Simulation summary

r²SCAN predicts that BaHf(BO3)2 [R-3c] has an electron self-trapping energy of 0.83 eV and an electron polaron level below the CBM of 3.30 eV.

r²SCAN predicts that Cu3ZnInSnO6 [P-6c2] (remark: no self-trapped carrier was found) has an electron self-trapping energy of 0.00 eV.

r²SCAN gives KVO2(OH)2 [Fdd2] an electron self-trapping energy of 1.40 eV, an electron polaron level below the CBM of 3.50 eV and a depth of the small electron polaron state localised on vanadium of 3.50 eV.